Computed values

| Formula | Symmetry | Case | Functional | Remark | Result |
|---|---|---|---|---|---|
| Zn2Sr3P4 | C2/m | holes | r2SCAN with spin–orbit coupling | The undoped crystal's own electrons and holes change the coefficient by 10 μV/K or more up to 10²⁰ per cm³ at 300 K, up to 10²⁰ at 600 K and up to 10²⁰ at 900 K, and the second set's often at heavier doping and lower temperature too. Those values, of which some even have their sign reversed, hang on the overlap, and on giving electrons and holes the same relaxation time. r2SCAN can close a real gap. HSE06 gives these bands a gap of 0.26 eV | highest power factor over relaxation time (300 K) 3.2 ×10¹⁰ W/(m K² s); highest power factor over relaxation time (600 K) 6.4 ×10¹⁰ W/(m K² s); highest power factor over relaxation time (900 K) 8.5 ×10¹⁰ W/(m K² s) |
| BeCdSe2 | I-42d | holes | r2SCAN with spin–orbit coupling | - | highest power factor over relaxation time (with a coefficient of at least 100 microvolt per K, 300 K) 7.9 ×10¹⁰ W/(m K² s) |
| YLa3S6 | R-3 | electrons | r2SCAN with spin–orbit coupling | - | highest power factor over relaxation time (300 K) 12 ×10¹⁰ W/(m K² s); highest power factor over relaxation time (600 K) 15 ×10¹⁰ W/(m K² s); highest power factor over relaxation time (900 K) 15 ×10¹⁰ W/(m K² s) |
| Ga2CuAsSe2 | I-4m2 | holes | r2SCAN with spin–orbit coupling | The undoped crystal's own electrons and holes change the coefficient by 10 μV/K or more up to 10¹⁸ per cm³ at 300 K, up to 10¹⁹ at 600 K and up to 10²⁰ at 900 K, and the second set's often at heavier doping and lower temperature too. Those values, of which some even have their sign reversed, hang on the gap, and on giving electrons and holes the same relaxation time. r2SCAN usually makes a gap too narrow. HSE06 gives these bands a gap of 0.82 eV | highest power factor over relaxation time (with a coefficient of at least 100 microvolt per K, 300 K) 11 ×10¹⁰ W/(m K² s) |
| Al4Ga2O9 | P-3c1 | holes | HSE06 with spin–orbit coupling | - | highest power factor over relaxation time (300 K) 19 ×10¹⁰ W/(m K² s); highest power factor over relaxation time (600 K) 31 ×10¹⁰ W/(m K² s) |
| Ba2NO6H3 | P-62m | electrons | r2SCAN with spin–orbit coupling | The electrons are so heavy that they may hop rather than move in bands, which the calculation assumes | highest power factor over relaxation time (300 K) 5.8 ×10¹⁰ W/(m K² s); highest power factor over relaxation time (600 K) 8.9 ×10¹⁰ W/(m K² s); highest power factor over relaxation time (900 K) 9.3 ×10¹⁰ W/(m K² s) |
| ordered AlAs0.5P0.5 | P-4m2 | electrons | r2SCAN with spin–orbit coupling | - | highest power factor over relaxation time (with a coefficient of at least 100 microvolt per K, 300 K) 2.3 ×10¹⁰ W/(m K² s); highest power factor over relaxation time (with a coefficient of at least 100 microvolt per K, 600 K) 10 ×10¹⁰ W/(m K² s); highest power factor over relaxation time (with a coefficient of at least 100 microvolt per K, 900 K) 27 ×10¹⁰ W/(m K² s) |
| CuAu-ordered Ga0.5Al0.5As | - | holes | r2SCAN with spin–orbit coupling | - | highest power factor over relaxation time (with a coefficient of at least 100 microvolt per K, 300 K) 8.0 ×10¹⁰ W/(m K² s); highest power factor over relaxation time (with a coefficient of at least 100 microvolt per K, 600 K) 33 ×10¹⁰ W/(m K² s) |
| ordered Ba0.5Ca0.5As | P-62m | holes | r2SCAN with spin–orbit coupling | The undoped crystal's own electrons and holes change the coefficient by 10 μV/K or more up to 10¹⁹ per cm³ at 300 K, up to 10²⁰ at 600 K and up to 10²⁰ at 900 K, and the second set's often at heavier doping and lower temperature too. Those values, of which some even have their sign reversed, hang on the gap, and on giving electrons and holes the same relaxation time. r2SCAN usually makes a gap too narrow. HSE06 gives these bands a gap of 0.46 eV | highest power factor over relaxation time (with a coefficient of at least 100 microvolt per K, 300 K) 3.4 ×10¹⁰ W/(m K² s) |
| MgHg3Se4 | P-43m | electrons | HSE06 with spin–orbit coupling | - | highest power factor over relaxation time (300 K) 0.99 ×10¹⁰ W/(m K² s); highest power factor over relaxation time (600 K) 2.8 ×10¹⁰ W/(m K² s); highest power factor over relaxation time (900 K) 5.1 ×10¹⁰ W/(m K² s) |
| Sc6TeO12 | R-3 | holes | r2SCAN with spin–orbit coupling | - | highest power factor over relaxation time (300 K) 19 ×10¹⁰ W/(m K² s); highest power factor over relaxation time (600 K) 24 ×10¹⁰ W/(m K² s); highest power factor over relaxation time (900 K) 26 ×10¹⁰ W/(m K² s) |
| In2(C2O4)(SeO3)2·4H2O | P-1 | holes | HSE06 with spin–orbit coupling | - | highest power factor over relaxation time (300 K) 8.1 ×10¹⁰ W/(m K² s); highest power factor over relaxation time (600 K) 14 ×10¹⁰ W/(m K² s); highest power factor over relaxation time (900 K) 16 ×10¹⁰ W/(m K² s) |
| K2ZnBr4 | P21/m | holes | r2SCAN with spin–orbit coupling | - | highest power factor over relaxation time (300 K) 10 ×10¹⁰ W/(m K² s); highest power factor over relaxation time (600 K) 22 ×10¹⁰ W/(m K² s); highest power factor over relaxation time (900 K) 26 ×10¹⁰ W/(m K² s) |
| GaAlSb2 | P-4m2 | electrons | HSE06 with spin–orbit coupling | - | highest power factor over relaxation time (300 K) 8.2 ×10¹⁰ W/(m K² s); highest power factor over relaxation time (600 K) 31 ×10¹⁰ W/(m K² s); highest power factor over relaxation time (900 K) 68 ×10¹⁰ W/(m K² s) |
| Ca2Ti7O16 | R-3 | holes | r2SCAN with spin–orbit coupling | - | highest power factor over relaxation time (300 K) 8.4 ×10¹⁰ W/(m K² s); highest power factor over relaxation time (600 K) 23 ×10¹⁰ W/(m K² s); highest power factor over relaxation time (900 K) 29 ×10¹⁰ W/(m K² s) |
| Li5NCl2 | R-3m | electrons | r2SCAN with spin–orbit coupling | - | highest power factor over relaxation time (300 K) 9.5 ×10¹⁰ W/(m K² s); highest power factor over relaxation time (600 K) 30 ×10¹⁰ W/(m K² s); highest power factor over relaxation time (900 K) 54 ×10¹⁰ W/(m K² s) |